{"formula": "Ir3Ga2B", "sg": "Pmm2", "xc": "r²SCAN", "resistivity times mean free path along worst axis [×10⁻¹⁶ Ω m²]": 18.9}
{"formula": "SrSi", "sg": "Cmcm", "xc": "r²SCAN", "resistivity times mean free path along worst axis [×10⁻¹⁶ Ω m²]": 64.1}
{"formula": "Y2Ta4In3C3", "sg": "C2/c", "xc": "r²SCAN", "resistivity times mean free path along worst axis [×10⁻¹⁶ Ω m²]": 54.6}
{"formula": "Cu2Ag4Au5", "sg": "Pbam", "xc": "r²SCAN", "resistivity times mean free path along worst axis [×10⁻¹⁶ Ω m²]": 19.1}
{"formula": "Y2Ag2Zn15", "sg": "R-3m", "xc": "r²SCAN", "resistivity times mean free path along worst axis [×10⁻¹⁶ Ω m²]": 19.2}
{"formula": "Ba8RhIr2", "sg": "C2/m", "xc": "r²SCAN+rVV10", "resistivity times mean free path along worst axis [×10⁻¹⁶ Ω m²]": 50.0, "spin polarisation of current [%]": 9}
{"formula": "CsIr2Sb2", "sg": "I4/mmm", "xc": "r²SCAN+rVV10", "resistivity times mean free path along worst axis [×10⁻¹⁶ Ω m²]": 98.6}
{"formula": "ScMgIn", "sg": "P-62m", "xc": "r²SCAN", "resistivity times mean free path along worst axis [×10⁻¹⁶ Ω m²]": 88.6}
{"formula": "NbMoNi14", "sg": "P4/mmm", "xc": "r²SCAN", "resistivity times mean free path along worst axis [×10⁻¹⁶ Ω m²]": 24.9, "spin polarisation of current [%]": 6}
{"formula": "Hf4IrGa3", "sg": "Pmm2", "xc": "r²SCAN", "resistivity times mean free path along worst axis [×10⁻¹⁶ Ω m²]": 39.0}
{"formula": "PdPtZn", "sg": "Cmcm", "xc": "r²SCAN", "resistivity times mean free path along worst axis [×10⁻¹⁶ Ω m²]": 9.95}
{"formula": "MgZrZn3", "sg": "Cmcm", "xc": "r²SCAN", "resistivity times mean free path along worst axis [×10⁻¹⁶ Ω m²]": 35.9}
{"formula": "ordered ScIn0.75Ga0.25", "sg": "P4/mmm", "xc": "r²SCAN", "resistivity times mean free path along worst axis [×10⁻¹⁶ Ω m²]": 23.7}
{"formula": "NdPtSn", "sg": "P-62m", "xc": "r²SCAN", "resistivity times mean free path along worst axis [×10⁻¹⁶ Ω m²]": 54.7}
{"formula": "YMg3Pd4", "sg": "P4/mmm", "xc": "r²SCAN", "resistivity times mean free path along worst axis [×10⁻¹⁶ Ω m²]": 42.7}
{"formula": "La2Pd4InSi3", "sg": "P-4m2", "xc": "r²SCAN", "resistivity times mean free path along worst axis [×10⁻¹⁶ Ω m²]": 30.0}
{"formula": "Ca2ZnGa3", "sg": "Fmmm", "xc": "r²SCAN", "resistivity times mean free path along worst axis [×10⁻¹⁶ Ω m²]": 29.5}
{"formula": "MgAlB4", "sg": "Pbam", "xc": "r²SCAN", "resistivity times mean free path along worst axis [×10⁻¹⁶ Ω m²]": 48.2}
{"formula": "IrSn", "sg": "P6/mmm", "xc": "r²SCAN", "resistivity times mean free path along worst axis [×10⁻¹⁶ Ω m²]": 56.5}
{"formula": "Sr2Ca", "sg": "C2/m", "xc": "r²SCAN", "resistivity times mean free path along worst axis [×10⁻¹⁶ Ω m²]": 208}
{"formula": "RhPd3Sn2", "sg": "Pmc21", "xc": "r²SCAN", "resistivity times mean free path along worst axis [×10⁻¹⁶ Ω m²]": 41.4}
{"formula": "Ag2BrF2", "sg": "Immm", "xc": "r²SCAN", "resistivity times mean free path along worst axis [×10⁻¹⁶ Ω m²]": 245}
{"formula": "La2AgIn", "sg": "P4/mmm", "xc": "r²SCAN", "resistivity times mean free path along worst axis [×10⁻¹⁶ Ω m²]": 22.2, "spin polarisation of current [%]": -17}
{"formula": "Pd5AuAl6", "sg": "Cmmm", "xc": "r²SCAN", "resistivity times mean free path along worst axis [×10⁻¹⁶ Ω m²]": 10.3}